Computed values

| Crystal | Symmetry | Case | Theory | Remark | Result | measured |
|---|---|---|---|---|---|---|
| CaZn2TcN4 | Pmn2_1, no. 31 | - | r2SCAN meta-GGA | - | formation energy per atom -0.43 eV per atom | - |
| Ti6RhCu | I4/mmm | (100) surface, 4.3 Å film | HISS | - | computed bandgap 0.00 eV | - |
| YAgSeS | P2_1, no. 4 | temperature: 300 K | r2SCAN meta-GGA | - | a-axis lattice thermal conductivity of a single 100 nm grain 0.99 W/(m·K); lattice thermal conductivity along the b axis within a single 100 nm grain 1.2 W/(m·K); intragranular κ_lat along the c axis (grain size 100 nm) 1.1 W/(m·K) | - |
| H4FeO2Br2 | C2/m | Cr substituting for Fe, 1 in 5 | r²SCAN+rVV10 | doubtful: the moment doesn't fit the electron count, so bands are partly filled on this k-mesh | total magnetization of the cell 19.89 Bohr magnetons; largest on-site spin moment 3.491 Bohr magnetons | - |
| CaPt3Ga2 | P6/mmm, no. 191 | - | HSE06 hybrid DFT | - | C44 64.64 GPa; polycrystalline Poisson's ratio ν (Hill average) 0.277; v_L (polycrystal) 4.577 km s⁻¹; isotropic aggregate V_S 2.543 km s⁻¹; Debye temperature (elastic) 322.6 K | - |
| Ca3Au4Sb2 | C2/m, no. 12 | - | r2SCAN meta-GGA | - | interband ε_2 at 3 eV 8.9; interband ε_2 at 5 eV 6.9 | - |
| LaIr2Al2 | I4/mmm, no. 139 | - | GGA-PBEsol | - | C33 183.0 GPa; C44 49.37 GPa; Drude ħω_p (rms average over x, y and z) 4.494 eV; intraband plasma frequency ω_p (E ∥ ab) 3.606 eV; c-axis unscreened plasma energy 5.882 eV; orientationally averaged ρλ figure of merit 14.19 10⁻¹⁶ Ω m² | - |
| Ca2Ga3 | Fdd2, no. 43 | - | r2SCAN meta-GGA | - | unscreened plasma energy of the conduction electrons 3.23 eV; lowest unscreened intraband plasma energy over electric-field directions 2.77 eV; lowest plasmon excitation energy 12.57 eV; plasmonic figure of merit −ε′/ε″ at 633 nm 0.33; fraction of incident sunlight absorbed by an opaque specimen 38 %; T_vis of a 10 nm film 22 % | - |
| CuCmS2 | P2_1/c, no. 14 | - | r²SCAN shifted to the HSE06 gap | - | computed energy difference ΔE (absorption onset minus band gap) 0.04 eV; direct absorption edge (α = 10 μm⁻¹) 2.74 eV; optical absorption coefficient for vertical transitions at a wavelength of 589 nm 0.00 per μm; η_max of an ideal 0.5 μm thick solar cell (direct transitions only) 17.3 % | - |
| InGa3Sb4 | R3m, no. 160 | - | GGA-PBEsol | - | C44 24.12 GPa; polycrystalline Poisson's ratio ν (Hill average) 0.270; calculated Vickers hardness (empirical relation) 3.970 GPa; v_L (polycrystal) 3.861 km s⁻¹; isotropic aggregate V_S 2.166 km s⁻¹; Debye temperature (elastic) 230.9 K | - |
| palmierite-type Sr3V2O8 | - | free holes | r²SCAN + spin-orbit coupling | - | maximum S²σ/τ at 300 K 29 ×10¹⁰ W/(m K² s); maximum S²σ/τ at 600 K 39 ×10¹⁰ W/(m K² s); maximum S²σ/τ at 900 K 38 ×10¹⁰ W/(m K² s) | - |
| NaSn2P2 | R-3m, no. 166 | - | vdW-DF3-opt2 | with most of the surface rearranged | equilibrium crystal shape (ECS) elongation 1; Wulff shape flatness 1.04; percentage of total facet area from the dominant form in the equilibrium morphology 27 %; weighted surface energy of the Wulff shape 0.64 J/m2; ΔE_f (5 nm particle) -0.130 eV per atom; sphericity of the equilibrium crystal shape 0.96 | - |
| BaScPd2Ga2 | P-3m1, no. 164 | at the lattice parameters of BaYPd2Ga2 | GGA-PBEsol | - | near-Fermi-level density of states (DOS, window half-width ≈ 0.2 eV) 0.775 states/eV per atom; Drude ħω_p (rms average over x, y and z) 3.669 eV; intraband plasma frequency ω_p (E ∥ ab) 4.097 eV; orientationally averaged ρλ figure of merit 15.38 10⁻¹⁶ Ω m²; product of resistivity and electron mean free path in the ab plane 13.13 10⁻¹⁶ Ω m²; bulk resistivity × MFP, c direction 23.41 10⁻¹⁶ Ω m² | - |
| Ag2HgGeS2Te2 | Fmm2, no. 42 | - | r2SCAN meta-GGA | - | near-Fermi-level density of states (DOS, window half-width ≈ 0.2 eV) 0.045 states/eV per atom | - |
| Er2MoO5 | P4_2/m, no. 84 | - | r2SCAN meta-GGA | - | G 44 GPa; Young's modulus (Y) 122 GPa | - |
| TlSc(SO4)2 | P-3m1 | - | r2SCAN meta-GGA | - | energy above the ground-state hull 9 meV atom⁻¹; atomization energy per atom 4.90 eV per atom; theoretical density 3.84 g cm⁻³; energy of formation including the spin-orbit interaction -1.984 eV per atom | - |
| LaY4Cu5 | P4/mmm | - | r2SCAN meta-GGA | - | abs. cross section per particle volume (small sphere in water, 400–700 nm) 27 μm²/μm³; abs. cross section per particle volume (small sphere in water, 700–1350 nm) 6.8 μm²/μm³ | - |
| MgBi2O6 | P42/mnm | +3% uniaxial strain along [001], other dimensions held | HSE06 hybrid DFT | - | computed min. direct gap 0.734 eV | MgBi2O6 (P42/mnm): band gap = 1.8 eV (approximate, n-type conducting) |
| V5Cr4Au | P4/mmm, no. 123 | - | r2SCAN meta-GGA | - | Fermi-level DOS including spin-orbit effects 0.82 per eV per atom | - |
| TiW3C2N2 | P3m1, no. 156 | - | AM05 | - | net magnetization 0.00 Bohr magnetons per atom | - |
| Nb2SbS10 | P21212 | - | DD-r²SCANH with spin-orbit coupling | - | computed bandgap 2.27 eV | - |
| Ba3Bi2O6 | I4/mmm, no. 139 | - | r²SCAN + spin-orbit coupling | The undoped crystal's own electrons and holes change the coefficient by 10 μV/K or more up to 10¹⁸ per cm³ at 600 K and up to 10¹⁹ at 900 K, and the second set's often at heavier doping and lower temperature too. Those values hang on the gap, and on giving electrons and holes the same relaxation time. r2SCAN usually makes a gap too narrow. HSE06 gives these bands a gap of 1.00 eV | intrinsic carrier concentration n_i at T = 600 K 2e+17 per cm³; intrinsic carrier concentration n_i at T = 900 K 2.7e+18 per cm³ | - |
| Cd0.114Mg0.886Se | P6_3mc, no. 186 | statistically disordered mixed crystal | r²SCAN+rVV10 | - | formation energy per atom -1.37 eV per atom | - |
| Ba3InO | Imma, no. 74 | - | r2SCAN meta-GGA | - | net magnetization 0.16 Bohr magnetons per atom | - |
| CaH4S2Br2 | C2/m, no. 12 | - | vdW-DF-cx | - | lowest ω_opt(Γ) (< 0 if imaginary) -230.4 1/cm | - |
| Ba2Sr2BiSbO | I4mm, no. 107 | - | r²SCAN+rVV10 and r²SCAN | - | Fröhlich α (electrons) 1.05; conduction-band polaron binding energy 21 meV; polaron mass for electrons 0.24 mₑ; Fröhlich electron-phonon coupling parameter for holes 1.34; stabilisation energy of the hole polaron 27 meV; effective mass of the hole polaron 0.41 mₑ | - |
| Ca2Cu3Ga5 | P-4m2 | - | r2SCAN meta-GGA | - | DOS(E_F) 0.32 per eV per atom | - |
| amorphous silicon yttrium boron oxide (Si0.45Y0.35B0.2O1.725) | - | - | r²SCAN+rVV10 | a learned potential made the glass | average Born dynamical charge of boron 2.25 e; average Born dynamical charge of oxygen -1.85 e; average Born dynamical charge of silicon 3.29 e; average Born dynamical charge of yttrium 3.66 e | - |
| Nd2O3 | P-3m1, no. 164 | - | r2SCAN meta-GGA | - | static ε_r 20.4 | static permittivity = 14.3 |
| Y3Rh7Pd2 | R-3m, no. 166 | - | r2SCAN meta-GGA | - | N_4d(E_F) of Y in states/(eV·Y atom) 0.26; N_4d(E_F) of Rh in states/(eV·Rh atom) 0.89; N_4d(E_F) of Pd in states/(eV·Pd atom) 0.42 | - |
| RbGdO2 | R-3m, no. 166 | - | r2SCAN meta-GGA | - | ΔE to next VB (same spin) 0.00 eV | - |
| Sc6In2B | Fm-3m, no. 225 | - | r2SCAN meta-GGA | - | atomic volume 21.7 Å3/atom | - |